First-principles data

At the r2SCAN level, trigonal MoHg2P2S2 [P3m1] shows a net moment of 0.00 μB per formula unit.
At the HSE06+D3 level, orthorhombic MoOF3 [Imm2] shows a net moment of 0.00 μB per formula unit.
At the r2SCAN level, orthorhombic CsAuTe [Pmma] shows a net moment of 0.00 μB per formula unit.
At the PBE level, orthorhombic MnVAlSn2 [Cmce] (remark: another spin order may be lower) shows a net moment of 2.27 μB per formula unit.
According to r2SCAN, orthorhombic ErPS [Pnma] (remark: 4f moments left out) has a net moment of 0.00 μB per formula unit.
According to r2SCAN, rhombohedral Eu2NH [R-3m] has a net moment of 14.0 μB per formula unit.
According to r2SCAN, tetragonal Ba2Cd [I4/mmm] has a net moment of 0.00 μB per formula unit.
At the r2SCAN+U level, NaVO2 [C2/m] shows a net moment of 0.00 μB per formula unit.
At the r2SCAN level, tetragonal Ru2TlP2 [I4/mmm] shows a net moment of 0.00 μB per formula unit.
According to r2SCAN, cubic Tb7Al [Fm-3m] (remark: 4f moments left out) has a net moment of 0.00 μB per formula unit.
At the r2SCAN+rVV10 level, tetragonal Sc2ZrCo3 [P4/mmm] (remark: another spin order may be lower) shows a net moment of 1.36 μB per formula unit.
According to r2SCAN, orthorhombic LaN [Imm2] has a net moment of 0.00 μB per formula unit.